formula; functional; cell volume V [Å³]; number of formula units Z
cubic antiperovskite lithium oxide bromide; r2SCAN; 61.75; 1